Calculated properties

C10H6I2 (space group Cc) by r2SCAN+rVV10 → computed least direct gap with spin-orbit coupling 1.50 eV
BaPtO3 (space group P63mc) by DFT (r2SCAN) → computed least direct gap with spin-orbit coupling 2.25 eV